Simulation summary

Calculations on As5P3 (space group P1) with r2SCAN+D3(BJ) yield an As–neighbour distance averaged over the 3 closest atoms of 2.398 Å.